RbPaCl6 in F-43m by r²SCAN -> magnetic moment 0.00 Bohr magnetons per atom
Al6Zn2Ni9La2 in R-3m, rhombohedral by r²SCAN -> magnetic moment 0.00 Bohr magnetons per atom
ErAgSe2 in P2_12_12_1, orthorhombic by r²SCAN (remark: 4f moments left out) -> magnetic moment 0.00 Bohr magnetons per atom
Al7Li in P4/mmm, tetragonal by GGA-PBEsol -> magnetic moment 0.00 Bohr magnetons per atom
NaF in I4/mcm, tetragonal by GGA-PBE -> magnetic moment 0.00 Bohr magnetons per atom
MnNa3O4 in Pmn2_1, orthorhombic by r2SCAN+rVV10 (remark: the magnetic order is undecided) -> magnetic moment 0.25 Bohr magnetons per atom
CrTlBrCl2 in Cmcm, orthorhombic by r²SCAN -> magnetic moment 0.00 Bohr magnetons per atom
ZrCo2Be2 in I4/mmm by r²SCAN -> magnetic moment 0.00 Bohr magnetons per atom